- Ga2SiTe (space group P-4m2), temperature: 600, bands: hse06, carriers: electrons, doping: 19: AMSET without the carriers' screening of phonons (r²SCAN's bands fitted to HSE06's, with spin-orbit coupling) thermoelectric power from AMSET for 10¹⁹ electrons/cm³ at 600 K -269 μV/K, peak n-type thermoelectric power factor S²σ at 600 K from AMSET 22.9 μW/(cm K²), n-type PF_max at 600 K (AMSET, best axis) 25.6 μW/(cm K²), n-type power factor anisotropy at 600 K (AMSET, best-axis peak over worst-axis value at the same doping) 1.2, zT_max (n-type, 600 K, assumed κ_lat) 0.68
- AsInSe (space group Pnma): AMSET without the carriers' screening of phonons (r²SCAN's bands fitted to HSE06's, with spin-orbit coupling) thermoelectric power from AMSET for 10¹⁹ electrons/cm³ at 600 K -271 μV/K, polar optical phonon scattering rate of electrons in the pure crystal at 600 K 55.4 per ps